Calculations on Cs2Pd2USe4 in C2/m with r²SCAN+rVV10 yield an energy above hull of 26 meV/atom, a cohesive energy of 4.17 eV/atom, a states at Fermi level of 0.63 per eV per atom, an unenhanced Sommerfeld coefficient of 13.32 mJ/(mol K²), a density of 6.80 g/cm³ and a formation energy with spin-orbit coupling of -1.147 eV/atom.
Calculations on CaCoGa3 in I4mm with r2SCAN yield an energy above hull of 132 meV/atom, a cohesive energy of 3.37 eV/atom, a states at Fermi level of 0.59 per eV per atom, an unenhanced Sommerfeld coefficient of 6.95 mJ/(mol K²) and a density of 5.67 g/cm³.
Calculations on Zr4SnC2As in P-6m2 with r2SCAN yield an energy above hull of 31 meV/atom, a cohesive energy of 6.53 eV/atom, a states at Fermi level of 0.25 per eV per atom, an unenhanced Sommerfeld coefficient of 4.72 mJ/(mol K²), a density of 6.99 g/cm³ and a formation energy with spin-orbit coupling of -1.016 eV/atom.
With r2SCAN, we obtain for HfZr3Bi2As2 in P3m1 an energy above hull of 0.0 meV/atom, a cohesive energy of 5.13 eV/atom, a states at Fermi level of 0.27 per eV per atom, an unenhanced Sommerfeld coefficient of 5.04 mJ/(mol K²), a density of 9.23 g/cm³ and a formation energy with spin-orbit coupling of -0.898 eV/atom.
Calculations on SrY2Ni9 in R-3m with r2SCAN yield an energy above hull of 74 meV/atom, a cohesive energy of 4.53 eV/atom, a states at Fermi level of 0.72 per eV per atom, an unenhanced Sommerfeld coefficient of 20.4 mJ/(mol K²) and a density of 7.57 g/cm³.
Calculations on Ca6Zn2In in Immm with r2SCAN yield an energy above hull of 18 meV/atom, a cohesive energy of 2.25 eV/atom, a states at Fermi level of 0.60 per eV per atom, an unenhanced Sommerfeld coefficient of 12.78 mJ/(mol K²) and a density of 2.85 g/cm³.
With r2SCAN, we obtain for Y2Pd5Zn5 in Pmmm an energy above hull of 19 meV/atom, a cohesive energy of 3.70 eV/atom, a states at Fermi level of 0.44 per eV per atom, an unenhanced Sommerfeld coefficient of 12.5 mJ/(mol K²) and a density of 8.42 g/cm³.
Calculations on La4YMg5 in P4/mmm with r2SCAN yield an energy above hull of 4 meV/atom, a cohesive energy of 2.96 eV/atom, a states at Fermi level of 1.00 per eV per atom, an unenhanced Sommerfeld coefficient of 23.7 mJ/(mol K²) and a density of 4.14 g/cm³.
With r2SCAN, we obtain for TiRhAl in P-62m an energy above hull of 57 meV/atom, a cohesive energy of 5.41 eV/atom, a states at Fermi level of 0.32 per eV per atom, an unenhanced Sommerfeld coefficient of 2.25 mJ/(mol K²) and a density of 6.58 g/cm³.
Calculations on TaNb12Sn3 in Pmmm with r2SCAN yield an energy above hull of 0.0 meV/atom, a cohesive energy of 6.13 eV/atom, a states at Fermi level of 1.02 per eV per atom, an unenhanced Sommerfeld coefficient of 38.2 mJ/(mol K²), a density of 9.24 g/cm³ and a formation energy with spin-orbit coupling of -0.201 eV/atom.
With r2SCAN, we obtain for La2MnRh3Ge4 in P-4m2 an energy above hull of 49 meV/atom, a cohesive energy of 5.13 eV/atom, a states at Fermi level of 0.60 per eV per atom, an unenhanced Sommerfeld coefficient of 14.1 mJ/(mol K²) and a density of 8.17 g/cm³.
Calculations on YPtP in P-6m2 with r2SCAN yield an energy above hull of 0.0 meV/atom, a cohesive energy of 5.91 eV/atom, a states at Fermi level of 0.36 per eV per atom, an unenhanced Sommerfeld coefficient of 2.52 mJ/(mol K²), a density of 9.16 g/cm³ and a formation energy with spin-orbit coupling of -1.507 eV/atom.